First-principles data

Crystal	Functional	Remark	κAF at 100 K [W/m·K]	κAF at 150 K [W/m·K]	κAF at 200 K [W/m·K]	κAF at 250 K [W/m·K]	κAF at 400 K [W/m·K]	κAF at 500 K [W/m·K]
amorphous Si66Zr19La15 oxynitride with 31% N	r²SCAN+rVV10	a learned potential made the glass; this method failed its lab check; its conductivities tend to be low	0.371	0.526	0.640	0.724	0.874	0.927